Computed values

Formula & Symmetry & Case & Theory & Remark & Result \\
\hline
Rb2Zn2AsP & P-6m2 & phosphorus antisite on the zinc site (P_Zn), crystallographic site 1c: x/a = 1/3, y/b = 2/3, z/c = 0 & r2SCAN+rVV10 with HSE06 band edges & further charges may be stable & E_ZPL (electron capture, initial charge +1) 0.74 eV; Franck–Condon relaxation energy on electron trapping by the +1 charge state 0.51 eV; average vibrational quantum for electron capture by a centre of charge +1 21 meV; Huang–Rhys factor (lower bound) for electron capture in the +1 charge state 23.9; classical activation energy for non-radiative electron capture by a centre of charge +1 0.03 eV \\
TiNb3O6 & R-3 & oxygen vacancy (V_O), frac. coords [0.03, 0.21, 0.67], Wyckoff symbol 18f & r2SCAN with HSE06 band edges & - & E_ZPL (electron capture, initial charge +1) 1.05 eV; Franck–Condon relaxation energy on electron trapping by the +1 charge state 0.30 eV; average vibrational quantum for electron capture by a centre of charge +1 47 meV; Huang–Rhys factor (lower bound) for electron capture in the +1 charge state 6.2; classical activation energy for non-radiative electron capture by a centre of charge +1 0.48 eV; luminescence peak if a centre of charge +1 captures an electron radiatively 0.76 eV \\
Ag2ZnSnTe4 & I-4 & Sm on Ag's site, site 2c at 0 0.5 0.25 & r2SCAN+rVV10 with HSE06 band edges & further charges may be stable & E_ZPL (electron capture, initial charge +1) 0.52 eV; Franck–Condon relaxation energy on electron trapping by the +1 charge state 0.40 eV; average vibrational quantum for electron capture by a centre of charge +1 8 meV; Huang–Rhys factor (lower bound) for electron capture in the +1 charge state 53.3; classical activation energy for non-radiative electron capture by a centre of charge +1 0.01 eV \\
monoclinic HfO2 & P2_1/c & copper dopant on a hafnium site (Cu_Hf) & r2SCAN with HSE06 band edges & further charges may be stable & E_ZPL (electron capture, initial charge -1) 3.81 eV; Franck–Condon relaxation energy on electron trapping by the -1 charge state 0.97 eV; average vibrational quantum for electron capture by a centre of charge -1 51 meV; luminescence peak if a centre of charge -1 captures an electron radiatively 2.83 eV; PL band width W(300 K) for electron capture by the -1 state 0.60 eV \\
Ti2SnO6 & P-31m & Ti vacancy & r2SCAN with HSE06 band edges & further charges may be stable & ZPL (h⁺ capture at q = -3) 1.83 eV; classical barrier height E_b for nonradiative h⁺ capture at q = -3 0.04 eV \\
MgCd3Te4 & P-43m & tellurium vacancy (V_Te) & r2SCAN+rVV10 with HSE06 band edges & further charges may be stable & ZPL (h⁺ capture at q = +1) 1.46 eV; ⟨ħω⟩ (h⁺ capture, initial q = +1) 8 meV; classical barrier height E_b for nonradiative h⁺ capture at q = +1 0.03 eV \\
BaCa2MgSi2O8 & P-3 & aluminum dopant on a silicon site (Al_Si) & r2SCAN with HSE06 band edges & - & E_ZPL (electron capture, initial charge 0) 5.56 eV; Franck–Condon relaxation energy on electron trapping by the 0 charge state 1.58 eV; average vibrational quantum for electron capture by a centre of charge 0 58 meV; Huang–Rhys factor (lower bound) for electron capture in the 0 charge state 27.0; classical activation energy for non-radiative electron capture by a centre of charge 0 2.52 eV; luminescence peak if a centre of charge 0 captures an electron radiatively 3.99 eV \\
MgZnSe2 & Pna2_1 & selenium vacancy (V_Se), position 4a, x/a = 0.09, y/b = 0.13, z/c = 0.38 & r2SCAN+rVV10 with HSE06 band edges & - & E_ZPL (electron capture, initial charge +1) 1.82 eV; Franck–Condon relaxation energy on electron trapping by the +1 charge state 1.38 eV; average vibrational quantum for electron capture by a centre of charge +1 14 meV; Huang–Rhys factor (lower bound) for electron capture in the +1 charge state 101.5; classical activation energy for non-radiative electron capture by a centre of charge +1 0.04 eV \\
PdF4 & Fdd2 & native fluorine interstitial (F_i) & r2SCAN with HSE06 band edges & - & ZPL (h⁺ capture at q = -1) 2.36 eV; luminescence peak if a centre of charge -1 captures a hole radiatively 1.87 eV \\
4H-SiC & P6_3mc & ruthenium dopant on a carbon site (Ru_C), position 2a, x/a = 0, y/b = 0, z/c = 0.19 & DD-RSH-CAM & - & E_ZPL (electron capture, initial charge +1) 2.33 eV; PL band width W(300 K) for electron capture by the +1 state 0.59 eV \\
zinc-blende GeSi & F-43m & N on Ge's site & r2SCAN with HSE06 band edges & - & ZPL (h⁺ capture at q = -1) 0.62 eV; lattice reorganization energy λ (h⁺ capture, initial q = -1) 0.18 eV; ⟨ħω⟩ (h⁺ capture, initial q = -1) 28 meV; lower-bound estimate of the Huang–Rhys parameter S for hole trapping in charge state -1 6.3; classical barrier height E_b for nonradiative h⁺ capture at q = -1 0.28 eV; luminescence peak if a centre of charge -1 captures a hole radiatively 0.44 eV \\
chalcopyrite AgAlTe2 & - & aluminum antisite on the tellurium site (Al_Te) & r2SCAN+rVV10 with HSE06 band edges & - & E_ZPL (electron capture, initial charge 0) 1.12 eV; Franck–Condon relaxation energy on electron trapping by the 0 charge state 0.13 eV; average vibrational quantum for electron capture by a centre of charge 0 31 meV; classical activation energy for non-radiative electron capture by a centre of charge 0 1.92 eV; luminescence peak if a centre of charge 0 captures an electron radiatively 0.99 eV; PL band width W(300 K) for electron capture by the 0 state 0.20 eV \\
Sc6TeO12 & R-3 & magnesium dopant on a scandium site (Mg_Sc) & r2SCAN with HSE06 band edges & further charges may be stable & E_ZPL (electron capture, initial charge 0) 4.23 eV; Franck–Condon relaxation energy on electron trapping by the 0 charge state 1.18 eV; average vibrational quantum for electron capture by a centre of charge 0 60 meV; Huang–Rhys factor (lower bound) for electron capture in the 0 charge state 19.8; classical activation energy for non-radiative electron capture by a centre of charge 0 1.95 eV; luminescence peak if a centre of charge 0 captures an electron radiatively 3.04 eV \\
PdB2O4 & I-42d & germanium dopant on a boron site (Ge_B), Wyckoff 8d, x = 1.0, y = 0.25, z = 0.12 & r2SCAN with HSE06 band edges & further charges may be stable & ZPL (h⁺ capture at q = 0) 1.97 eV; lattice reorganization energy λ (h⁺ capture, initial q = 0) 0.55 eV; ⟨ħω⟩ (h⁺ capture, initial q = 0) 91 meV; lower-bound estimate of the Huang–Rhys parameter S for hole trapping in charge state 0 6.0; classical barrier height E_b for nonradiative h⁺ capture at q = 0 0.92 eV; luminescence peak if a centre of charge 0 captures a hole radiatively 1.42 eV \\
AcCl3 & P63/m & Se on Cl's site & r2SCAN+rVV10 with HSE06 band edges & further charges may be stable & E_ZPL (electron capture, initial charge 0) 3.61 eV; Franck–Condon relaxation energy on electron trapping by the 0 charge state 0.91 eV; average vibrational quantum for electron capture by a centre of charge 0 18 meV; Huang–Rhys factor (lower bound) for electron capture in the 0 charge state 50.2; classical activation energy for non-radiative electron capture by a centre of charge 0 1.99 eV; luminescence peak if a centre of charge 0 captures an electron radiatively 2.70 eV \\
rhombohedral LaAlO3 & R-3c & interstitial La & r2SCAN with HSE06 band edges & - & ZPL (h⁺ capture at q = +2) 3.97 eV; lattice reorganization energy λ (h⁺ capture, initial q = +2) 0.36 eV; ⟨ħω⟩ (h⁺ capture, initial q = +2) 80 meV; lower-bound estimate of the Huang–Rhys parameter S for hole trapping in charge state +2 4.5; classical barrier height E_b for nonradiative h⁺ capture at q = +2 9.20 eV; luminescence peak if a centre of charge +2 captures a hole radiatively 3.62 eV \\
Hf2ON2 & I4/mmm & interstitial Hf & r2SCAN with HSE06 band edges & further charges may be stable & E_ZPL (electron capture, initial charge +3) 1.54 eV; Franck–Condon relaxation energy on electron trapping by the +3 charge state 0.47 eV; average vibrational quantum for electron capture by a centre of charge +3 64 meV; Huang–Rhys factor (lower bound) for electron capture in the +3 charge state 7.3; classical activation energy for non-radiative electron capture by a centre of charge +3 0.60 eV; luminescence peak if a centre of charge +3 captures an electron radiatively 1.07 eV \\
geikielite (MgTiO3) & R-3 & interstitial hydrogen atom (H_i) & r2SCAN with HSE06 band edges & - & ZPL (h⁺ capture at q = 0) 4.14 eV; lattice reorganization energy λ (h⁺ capture, initial q = 0) 0.98 eV; ⟨ħω⟩ (h⁺ capture, initial q = 0) 75 meV; lower-bound estimate of the Huang–Rhys parameter S for hole trapping in charge state 0 13.1; classical barrier height E_b for nonradiative h⁺ capture at q = 0 2.52 eV; luminescence peak if a centre of charge 0 captures a hole radiatively 3.15 eV \\
CdAl4As4Se & R3m & arsenic vacancy (V_As), position 3a, x/a = 0, y/b = 0, z/c = 0.05 & r2SCAN with HSE06 band edges & further charges may be stable & ZPL (h⁺ capture at q = 0) 1.15 eV; lattice reorganization energy λ (h⁺ capture, initial q = 0) 0.68 eV; ⟨ħω⟩ (h⁺ capture, initial q = 0) 20 meV; classical barrier height E_b for nonradiative h⁺ capture at q = 0 0.08 eV; luminescence peak if a centre of charge 0 captures a hole radiatively 0.47 eV; emission linewidth at 300 K for hole capture by the 0 charge state 0.45 eV \\
Ba5Ta4O15 & P-3m1 & barium vacancy (V_Ba), position 1a, x/a = 0, y/b = 0, z/c = 0 & r2SCAN with HSE06 band edges & - & E_ZPL (electron capture, initial charge -1) 3.54 eV; Franck–Condon relaxation energy on electron trapping by the -1 charge state 1.31 eV; average vibrational quantum for electron capture by a centre of charge -1 47 meV; Huang–Rhys factor (lower bound) for electron capture in the -1 charge state 27.7; classical activation energy for non-radiative electron capture by a centre of charge -1 0.95 eV; luminescence peak if a centre of charge -1 captures an electron radiatively 2.23 eV \\
SrAu2S2 & I41/amd & Mn on Sr's site & r2SCAN+rVV10 with HSE06 band edges & - & E_ZPL (electron capture, initial charge +1) 2.15 eV; Franck–Condon relaxation energy on electron trapping by the +1 charge state 0.57 eV; average vibrational quantum for electron capture by a centre of charge +1 21 meV; luminescence peak if a centre of charge +1 captures an electron radiatively 1.58 eV; PL band width W(300 K) for electron capture by the +1 state 0.42 eV \\
fluorite CaF2 & - & native calcium interstitial (Ca_i) & r2SCAN with HSE06 band edges & - & ZPL (h⁺ capture at q = +1) 8.08 eV; lattice reorganization energy λ (h⁺ capture, initial q = +1) 1.01 eV; ⟨ħω⟩ (h⁺ capture, initial q = +1) 53 meV; lower-bound estimate of the Huang–Rhys parameter S for hole trapping in charge state +1 19.2; classical barrier height E_b for nonradiative h⁺ capture at q = +1 12.36 eV; luminescence peak if a centre of charge +1 captures a hole radiatively 7.07 eV \\